DFT results

We ran a learned potential, on a structure that the potential relaxed and DFT didn't on YInSb2O8 (P-31m) and found that its MLIP-relaxed volume (no DFT relaxation) is 12.64 Å³/atom, its energy of formation ΔE$_{f}$ from a machine-learned interatomic potential at the geometry optimized with that potential rather than DFT is -2.231 eV/atom and its MLIP energy above competing phases (MLIP-relaxed structure, no DFT relaxation) is 48 meV atom⁻¹.